Computed values

At the r²SCAN level, weberite-type TaHo3O7 shows a 11 component of the elastic stiffness tensor in Voigt notation of 196 GPa, a 12 component of the elastic stiffness tensor in Voigt notation of 82.7 GPa, a 13 component of the elastic stiffness tensor in Voigt notation of 114 GPa, a 22 component of the elastic stiffness tensor in Voigt notation of 311 GPa, a 23 component of the elastic stiffness tensor in Voigt notation of 117 GPa and a 33 component of the elastic stiffness tensor in Voigt notation of 331 GPa.

At the r²SCAN level, triclinic Nb2Ta2Ti5 (P-1) shows a 45 component of the elastic stiffness tensor in Voigt notation of 1.3 GPa, a 46 component of the elastic stiffness tensor in Voigt notation of 2.1 GPa and a 56 component of the elastic stiffness tensor in Voigt notation of 0.4 GPa.

At the r²SCAN level, tetragonal Ir4CrTi5 (P4/mmm) (remark: elastically unstable) shows a 11 component of the elastic stiffness tensor in Voigt notation of 146 GPa, a 12 component of the elastic stiffness tensor in Voigt notation of 298 GPa, a 13 component of the elastic stiffness tensor in Voigt notation of 170 GPa, a 33 component of the elastic stiffness tensor in Voigt notation of 359 GPa, a 44 component of the elastic stiffness tensor in Voigt notation of 84.0 GPa and a 66 component of the elastic stiffness tensor in Voigt notation of 96.1 GPa.

At the r²SCAN level, monoclinic Zn2Ag2Mg (C2/m) shows a 11 component of the elastic stiffness tensor in Voigt notation of 142 GPa, a 12 component of the elastic stiffness tensor in Voigt notation of 75.6 GPa, a 13 component of the elastic stiffness tensor in Voigt notation of 46.0 GPa, a 22 component of the elastic stiffness tensor in Voigt notation of 99.2 GPa, a 23 component of the elastic stiffness tensor in Voigt notation of 68.6 GPa and a 33 component of the elastic stiffness tensor in Voigt notation of 152 GPa.

At the r²SCAN level, hexagonal CsAl3Se8O21 (P-62c) shows a 11 component of the elastic stiffness tensor in Voigt notation of 61.2 GPa, a 12 component of the elastic stiffness tensor in Voigt notation of 19.5 GPa, a 13 component of the elastic stiffness tensor in Voigt notation of 21.2 GPa, a 33 component of the elastic stiffness tensor in Voigt notation of 129 GPa and a 44 component of the elastic stiffness tensor in Voigt notation of 25.6 GPa.

According to r²SCAN, CaY4S7 (Cm) has a 44 component of the elastic stiffness tensor in Voigt notation of 23.0 GPa, a 55 component of the elastic stiffness tensor in Voigt notation of 28.9 GPa, a 66 component of the elastic stiffness tensor in Voigt notation of 50.0 GPa, a 15 component of the elastic stiffness tensor in Voigt notation of -12.2 GPa, a 25 component of the elastic stiffness tensor in Voigt notation of -3.8 GPa and a 35 component of the elastic stiffness tensor in Voigt notation of -2.8 GPa.

At the r2SCAN+rVV10 level, orthorhombic CuGeO3 (Pmma) shows a 11 component of the elastic stiffness tensor in Voigt notation of 49.8 GPa, a 12 component of the elastic stiffness tensor in Voigt notation of 33.7 GPa, a 13 component of the elastic stiffness tensor in Voigt notation of 43.9 GPa, a 22 component of the elastic stiffness tensor in Voigt notation of 344 GPa, a 23 component of the elastic stiffness tensor in Voigt notation of 42.1 GPa and a 33 component of the elastic stiffness tensor in Voigt notation of 78.9 GPa.

At the r²SCAN level, tetragonal GeS2 (I-42d) shows a 11 component of the elastic stiffness tensor in Voigt notation of 45.6 GPa, a 12 component of the elastic stiffness tensor in Voigt notation of -0.7 GPa, a 13 component of the elastic stiffness tensor in Voigt notation of 24.9 GPa, a 33 component of the elastic stiffness tensor in Voigt notation of 44.9 GPa, a 44 component of the elastic stiffness tensor in Voigt notation of 28.1 GPa and a 66 component of the elastic stiffness tensor in Voigt notation of 12.4 GPa.

According to r²SCAN, orthorhombic Al2Nb3Hf3 (Pmmm) has a 11 component of the elastic stiffness tensor in Voigt notation of 196 GPa, a 12 component of the elastic stiffness tensor in Voigt notation of 93.6 GPa, a 13 component of the elastic stiffness tensor in Voigt notation of 134 GPa, a 22 component of the elastic stiffness tensor in Voigt notation of 203 GPa, a 23 component of the elastic stiffness tensor in Voigt notation of 98.3 GPa and a 33 component of the elastic stiffness tensor in Voigt notation of 175 GPa.

According to r2SCAN+rVV10, C15H12F2O2 (P-1) has a 24 component of the elastic stiffness tensor in Voigt notation of 0.8 GPa, a 25 component of the elastic stiffness tensor in Voigt notation of 1.3 GPa, a 26 component of the elastic stiffness tensor in Voigt notation of -2.4 GPa, a 34 component of the elastic stiffness tensor in Voigt notation of 2.2 GPa, a 35 component of the elastic stiffness tensor in Voigt notation of 3.2 GPa and a 36 component of the elastic stiffness tensor in Voigt notation of 0.3 GPa.

According to r²SCAN, orthorhombic YOF (Pnma) has a 44 component of the elastic stiffness tensor in Voigt notation of 100 GPa, a 55 component of the elastic stiffness tensor in Voigt notation of 54.0 GPa and a 66 component of the elastic stiffness tensor in Voigt notation of 48.0 GPa.

At the r²SCAN level, NiInSn3 (C2/m) shows a 11 component of the elastic stiffness tensor in Voigt notation of 101 GPa, a 12 component of the elastic stiffness tensor in Voigt notation of 41.7 GPa, a 13 component of the elastic stiffness tensor in Voigt notation of 57.5 GPa, a 22 component of the elastic stiffness tensor in Voigt notation of 127 GPa, a 23 component of the elastic stiffness tensor in Voigt notation of 35.8 GPa and a 33 component of the elastic stiffness tensor in Voigt notation of 116 GPa.

At the r²SCAN level, monoclinic Al3Ti8 (C2/m) shows a 44 component of the elastic stiffness tensor in Voigt notation of 104 GPa, a 55 component of the elastic stiffness tensor in Voigt notation of 59.3 GPa, a 66 component of the elastic stiffness tensor in Voigt notation of 99.4 GPa, a 15 component of the elastic stiffness tensor in Voigt notation of -21.0 GPa, a 25 component of the elastic stiffness tensor in Voigt notation of -2.4 GPa and a 35 component of the elastic stiffness tensor in Voigt notation of 24.6 GPa.

At the r²SCAN level, rhombohedral SnRu2CoSc4 (R-3m) shows a 11 component of the elastic stiffness tensor in Voigt notation of 190 GPa, a 12 component of the elastic stiffness tensor in Voigt notation of 92.0 GPa, a 13 component of the elastic stiffness tensor in Voigt notation of 76.3 GPa, a 33 component of the elastic stiffness tensor in Voigt notation of 195 GPa, a 44 component of the elastic stiffness tensor in Voigt notation of 52.6 GPa and a 14 component of the elastic stiffness tensor in Voigt notation of -9.6 GPa.

According to r²SCAN, trigonal Au2Mg2Ca3P4 (P-3m1) has a 11 component of the elastic stiffness tensor in Voigt notation of 154 GPa, a 12 component of the elastic stiffness tensor in Voigt notation of 65.5 GPa, a 13 component of the elastic stiffness tensor in Voigt notation of 30.0 GPa, a 33 component of the elastic stiffness tensor in Voigt notation of 103 GPa, a 44 component of the elastic stiffness tensor in Voigt notation of 36.9 GPa and a 14 component of the elastic stiffness tensor in Voigt notation of 0.3 GPa.

According to r2SCAN+rVV10, C6H8N10 (P21/c) has a 44 component of the elastic stiffness tensor in Voigt notation of 12.9 GPa, a 55 component of the elastic stiffness tensor in Voigt notation of 16.8 GPa, a 66 component of the elastic stiffness tensor in Voigt notation of 36.7 GPa, a 15 component of the elastic stiffness tensor in Voigt notation of 16.1 GPa, a 25 component of the elastic stiffness tensor in Voigt notation of 8.1 GPa and a 35 component of the elastic stiffness tensor in Voigt notation of 11.6 GPa.

According to r²SCAN, monoclinic Pt2Zr2Hf3 (C2/m) has a 46 component of the elastic stiffness tensor in Voigt notation of -0.4 GPa.

At the r²SCAN level, orthorhombic Sc7Sb2Te2 (Imm2) shows a 44 component of the elastic stiffness tensor in Voigt notation of 24.8 GPa, a 55 component of the elastic stiffness tensor in Voigt notation of 50.4 GPa and a 66 component of the elastic stiffness tensor in Voigt notation of 52.5 GPa.

At the r²SCAN level, monoclinic In5Zr (Cm) (remark: elastically unstable) shows a 11 component of the elastic stiffness tensor in Voigt notation of 93.7 GPa, a 12 component of the elastic stiffness tensor in Voigt notation of 40.1 GPa, a 13 component of the elastic stiffness tensor in Voigt notation of 45.3 GPa, a 22 component of the elastic stiffness tensor in Voigt notation of 100 GPa, a 23 component of the elastic stiffness tensor in Voigt notation of 42.8 GPa and a 33 component of the elastic stiffness tensor in Voigt notation of 111 GPa.

According to r²SCAN, HfTi2Pd4As4 (Pm) has a 46 component of the elastic stiffness tensor in Voigt notation of 0.4 GPa.

According to r²SCAN, Ca2PdAu3Zn4 (P-4m2) has a 11 component of the elastic stiffness tensor in Voigt notation of 85.1 GPa, a 12 component of the elastic stiffness tensor in Voigt notation of 72.6 GPa, a 13 component of the elastic stiffness tensor in Voigt notation of 83.3 GPa, a 33 component of the elastic stiffness tensor in Voigt notation of 126 GPa, a 44 component of the elastic stiffness tensor in Voigt notation of 23.8 GPa and a 66 component of the elastic stiffness tensor in Voigt notation of 25.4 GPa.

According to r²SCAN, BaRuIrAs2 (I-4m2) has a 11 component of the elastic stiffness tensor in Voigt notation of 194 GPa, a 12 component of the elastic stiffness tensor in Voigt notation of 70.3 GPa, a 13 component of the elastic stiffness tensor in Voigt notation of 55.4 GPa, a 33 component of the elastic stiffness tensor in Voigt notation of 109 GPa, a 44 component of the elastic stiffness tensor in Voigt notation of 28.8 GPa and a 66 component of the elastic stiffness tensor in Voigt notation of 90.8 GPa.

At the r²SCAN level, monoclinic W3Dy2O12 (C2/c) shows a 11 component of the elastic stiffness tensor in Voigt notation of 159 GPa, a 12 component of the elastic stiffness tensor in Voigt notation of 32.9 GPa, a 13 component of the elastic stiffness tensor in Voigt notation of 58.9 GPa, a 22 component of the elastic stiffness tensor in Voigt notation of 133 GPa, a 23 component of the elastic stiffness tensor in Voigt notation of 60.1 GPa and a 33 component of the elastic stiffness tensor in Voigt notation of 149 GPa.

According to r2SCAN+rVV10, C5H16NO5P (P-1) has a 11 component of the elastic stiffness tensor in Voigt notation of 33.9 GPa, a 12 component of the elastic stiffness tensor in Voigt notation of 4.9 GPa, a 13 component of the elastic stiffness tensor in Voigt notation of 19.1 GPa, a 22 component of the elastic stiffness tensor in Voigt notation of 29.3 GPa, a 23 component of the elastic stiffness tensor in Voigt notation of 11.6 GPa and a 33 component of the elastic stiffness tensor in Voigt notation of 43.6 GPa.

According to r2SCAN+U, monoclinic V6PbO11 (Cc) has a 11 component of the elastic stiffness tensor in Voigt notation of 311 GPa, a 12 component of the elastic stiffness tensor in Voigt notation of 143 GPa, a 13 component of the elastic stiffness tensor in Voigt notation of 103 GPa, a 22 component of the elastic stiffness tensor in Voigt notation of 304 GPa, a 23 component of the elastic stiffness tensor in Voigt notation of 116 GPa and a 33 component of the elastic stiffness tensor in Voigt notation of 206 GPa.

According to r²SCAN, Mg2NiPd (P4/mmm) has a 11 component of the elastic stiffness tensor in Voigt notation of 123 GPa, a 12 component of the elastic stiffness tensor in Voigt notation of 84.4 GPa, a 13 component of the elastic stiffness tensor in Voigt notation of 89.6 GPa, a 33 component of the elastic stiffness tensor in Voigt notation of 124 GPa, a 44 component of the elastic stiffness tensor in Voigt notation of 70.5 GPa and a 66 component of the elastic stiffness tensor in Voigt notation of 71.0 GPa.

At the r²SCAN level, cubic Sn12EuNa10 (I-43m) shows a 11 component of the elastic stiffness tensor in Voigt notation of 34.6 GPa, a 12 component of the elastic stiffness tensor in Voigt notation of 17.9 GPa and a 44 component of the elastic stiffness tensor in Voigt notation of 16.2 GPa.

At the r²SCAN level, monoclinic Sn2PtSr2 (C2/m) shows a 46 component of the elastic stiffness tensor in Voigt notation of 4.9 GPa.

According to r²SCAN, tetragonal Sn2AgSc (P4/mmm) has a 11 component of the elastic stiffness tensor in Voigt notation of 95.4 GPa, a 12 component of the elastic stiffness tensor in Voigt notation of 75.0 GPa, a 13 component of the elastic stiffness tensor in Voigt notation of 54.6 GPa, a 33 component of the elastic stiffness tensor in Voigt notation of 124 GPa, a 44 component of the elastic stiffness tensor in Voigt notation of 16.4 GPa and a 66 component of the elastic stiffness tensor in Voigt notation of 34.3 GPa.

At the r²SCAN level, CeUSbN2 (I4mm) shows a 11 component of the elastic stiffness tensor in Voigt notation of 190 GPa, a 12 component of the elastic stiffness tensor in Voigt notation of 68.2 GPa, a 13 component of the elastic stiffness tensor in Voigt notation of 42.8 GPa, a 33 component of the elastic stiffness tensor in Voigt notation of 108 GPa, a 44 component of the elastic stiffness tensor in Voigt notation of 29.2 GPa and a 66 component of the elastic stiffness tensor in Voigt notation of 93.2 GPa.

According to r²SCAN, orthorhombic ε-Ga2O3 has a 44 component of the elastic stiffness tensor in Voigt notation of 78.7 GPa, a 55 component of the elastic stiffness tensor in Voigt notation of 52.4 GPa and a 66 component of the elastic stiffness tensor in Voigt notation of 98.8 GPa.

At the r²SCAN level, monoclinic AlZn4Ag7 (C2/m) shows a 11 component of the elastic stiffness tensor in Voigt notation of 145 GPa, a 12 component of the elastic stiffness tensor in Voigt notation of 99.1 GPa, a 13 component of the elastic stiffness tensor in Voigt notation of 68.8 GPa, a 22 component of the elastic stiffness tensor in Voigt notation of 143 GPa, a 23 component of the elastic stiffness tensor in Voigt notation of 80.9 GPa and a 33 component of the elastic stiffness tensor in Voigt notation of 172 GPa.